DFT results

Q: What does HSE06 with spin–orbit coupling give for holes in Mg2V2O7 [C2/c] (remark: The holes are so heavy that they may hop rather than move in bands, which the calculation assumes)?
A: The peak thermoelectric power factor per relaxation time at 300 K is 8.0 ×10¹⁰ W/(m K² s).

Task: estimate the r2SCAN with spin–orbit coupling result for electrons in Y2SnF8 [C2/m].
Answer: peak thermoelectric power factor per relaxation time at 300 K 4.6 ×10¹⁰ W/(m K² s), peak thermoelectric power factor per relaxation time at 600 K 13 ×10¹⁰ W/(m K² s) and peak thermoelectric power factor per relaxation time at 900 K 21 ×10¹⁰ W/(m K² s)

Task: estimate the r2SCAN with spin–orbit coupling result for electrons in Al2TiO5 [Cmc21].
Answer: peak thermoelectric power factor per relaxation time at 300 K 17 ×10¹⁰ W/(m K² s), peak thermoelectric power factor per relaxation time at 600 K 27 ×10¹⁰ W/(m K² s) and peak thermoelectric power factor per relaxation time at 900 K 30 ×10¹⁰ W/(m K² s)

Q: What does r2SCAN with spin–orbit coupling give for valence-band holes in teepleite (Na₂[B(OH)₄]Cl) (remark: The holes are so heavy that they may hop rather than move in bands, which the calculation assumes)?
A: The peak thermoelectric power factor per relaxation time at 300 K is 12 ×10¹⁰ W/(m K² s), the peak thermoelectric power factor per relaxation time at 600 K is 18 ×10¹⁰ W/(m K² s) and the peak thermoelectric power factor per relaxation time at 900 K is 18 ×10¹⁰ W/(m K² s).

Task: estimate the r2SCAN with spin–orbit coupling result for valence-band holes in mercury(II) molybdate [C2/c].
Answer: peak thermoelectric power factor per relaxation time at 300 K 13 ×10¹⁰ W/(m K² s), peak thermoelectric power factor per relaxation time at 600 K 31 ×10¹⁰ W/(m K² s) and peak thermoelectric power factor per relaxation time at 900 K 41 ×10¹⁰ W/(m K² s)

Task: estimate the HSE06 with spin–orbit coupling result for mobile electrons in Bi₂Te₂S [P2₁/m].
Answer: maximum S²σ/τ at 300 K for abs(S) ≥ 100 μV/K 17 ×10¹⁰ W/(m K² s)

Task: estimate the HSE06 with spin–orbit coupling result for valence-band holes in Ti₂FePtSb₂ [I4̄2d].
Answer: peak thermoelectric power factor per relaxation time at 300 K 23 ×10¹⁰ W/(m K² s), peak thermoelectric power factor per relaxation time at 600 K 53 ×10¹⁰ W/(m K² s) and peak thermoelectric power factor per relaxation time at 900 K 68 ×10¹⁰ W/(m K² s)

Task: estimate the HSE06 with spin–orbit coupling result for holes in Bi6SeO12 [R-3].
Answer: peak thermoelectric power factor per relaxation time at 300 K 16 ×10¹⁰ W/(m K² s), peak thermoelectric power factor per relaxation time at 600 K 31 ×10¹⁰ W/(m K² s) and peak thermoelectric power factor per relaxation time at 900 K 37 ×10¹⁰ W/(m K² s)

Q: What does r2SCAN with spin–orbit coupling give for valence-band holes in Ag₂GeTe₂Se [Cmc2₁] (remark: The undoped crystal's own electrons and holes change the coefficient by 10 μV/K or more up to 10¹⁸ per cm³ at 300 K, up to 10¹⁹ at 600 K and up to 10²⁰ at 900 K, and the second set's often at heavier doping and lower temperature too. Those values, of which some even have their sign reversed, hang on the gap, and on giving electrons and holes the same relaxation time. r2SCAN usually makes a gap too narrow. HSE06 gives these bands a gap of 0.53 eV)?
A: The peak thermoelectric power factor per relaxation time at 300 K is 9.6 ×10¹⁰ W/(m K² s), the peak thermoelectric power factor per relaxation time at 600 K is 20 ×10¹⁰ W/(m K² s) and the peak thermoelectric power factor per relaxation time at 900 K is 26 ×10¹⁰ W/(m K² s).

Q: What does HSE06 with spin–orbit coupling give for valence-band holes in orthorhombic strontium cerate?
A: The peak thermoelectric power factor per relaxation time at 300 K is 14 ×10¹⁰ W/(m K² s), the peak thermoelectric power factor per relaxation time at 600 K is 25 ×10¹⁰ W/(m K² s) and the peak thermoelectric power factor per relaxation time at 900 K is 28 ×10¹⁰ W/(m K² s).

Task: estimate the r2SCAN with spin–orbit coupling result for valence-band holes in rhombohedral neodymium aluminate.
Answer: peak thermoelectric power factor per relaxation time at 300 K 31 ×10¹⁰ W/(m K² s), peak thermoelectric power factor per relaxation time at 600 K 56 ×10¹⁰ W/(m K² s) and peak thermoelectric power factor per relaxation time at 900 K 70 ×10¹⁰ W/(m K² s)

Task: estimate the HSE06 with spin–orbit coupling result for holes in 3R-MoSeS [R3m].
Answer: peak thermoelectric power factor per relaxation time at 300 K 3.7 ×10¹⁰ W/(m K² s), peak thermoelectric power factor per relaxation time at 600 K 11 ×10¹⁰ W/(m K² s) and peak thermoelectric power factor per relaxation time at 900 K 25 ×10¹⁰ W/(m K² s)

Task: estimate the r2SCAN with spin–orbit coupling result for holes in BaLaAgSeS2 [Cmcm].
Answer: maximum S²σ/τ at 300 K for abs(S) ≥ 100 μV/K 7.2 ×10¹⁰ W/(m K² s)

Q: What does HSE06 with spin–orbit coupling give for mobile electrons in Ba₈SrB₆N₁₂ [Pm3̄m]?
A: The maximum S²σ/τ at 300 K for abs(S) ≥ 100 μV/K is 3.1 ×10¹⁰ W/(m K² s) and the maximum S²σ/τ at 600 K for abs(S) ≥ 100 μV/K is 29 ×10¹⁰ W/(m K² s).

Q: What does HSE06 with spin–orbit coupling give for mobile electrons in K₂NaYF₆ [Fm3̄m]?
A: The peak thermoelectric power factor per relaxation time at 300 K is 3.1 ×10¹⁰ W/(m K² s), the peak thermoelectric power factor per relaxation time at 600 K is 8.8 ×10¹⁰ W/(m K² s) and the peak thermoelectric power factor per relaxation time at 900 K is 16 ×10¹⁰ W/(m K² s).

Task: estimate the r2SCAN with spin–orbit coupling result for electrons in MgGaAlTe2Se2 [P1].
Answer: maximum S²σ/τ at 300 K for abs(S) ≥ 100 μV/K 3.3 ×10¹⁰ W/(m K² s)